First-principles data

compound, symmetry, functional, remark, total magnetic moment [μB/formula unit]
O6 Os2 Rb1, #227, r2SCANh, in its own antiferromagnetic order, 0.00
Ge3 S1 Se4, #12, r2SCAN+rVV10, -, 0.00
Os1 P1 Ta1, #62, GGA-PBE, -, 0.00
Br6 Fe1 Sb1 Tl1, #2, r2SCAN+rVV10, the magnetic order is undecided, 4.00
Al3 Mn1 Pb2 Y3, #189, PBEsol+SOC, another spin order may be lower, 1.61
Pb2Bi2Te5, P-3m1, r²SCAN, -, 0.00
defect chalcopyrite CdAl₂S₄, -, HSE06+D3, -, 0.00
Al1 K1 O8 S2, #164, r²SCAN, -, 0.00
Al1 Ni1 Zr1, #189, r²SCAN, -, 0.00
Sr2Eu2In2N, I41/amd, r2SCAN+rVV10, -, 0.00
Cr1 F8 Fe7 Mg4 O32 S8, #2, r2SCAN+U, -, 0.00
BeB2, R-3m, r²SCAN, -, 0.00
Cd1 Fe1 O2, #123, r²SCAN, another spin order may be lower, 3.67
As1 Be1 Rb1, #194, r2SCAN+rVV10, -, 0.00
Bi1 I1 Te1, #156, r2SCAN+D4, -, 0.00
β-BiI, C2/m, r2SCAN+rVV10, -, 0.00
Ni1 S1 Sb1, #198, r²SCAN, -, 0.00
β-K2SO4-type Tl₂SeO₄, -, r²SCAN, -, 0.00
In1 Pa1, #123, r²SCAN, the magnetic order is undecided, 1.15
Rh1 Y6 Zn1, #139, r²SCAN, -, 0.00
Pd3TlInSe2, R-3m, r²SCAN, -, 0.00
Mn1 Ni1, #123, GGA-PBE, -, 0.00
Co1 Lu4 O12 Sc2, #1, HSE, another spin order may be lower, 3.00
PtPdCo2, Pmmm, WC, another spin order may be lower, 4.53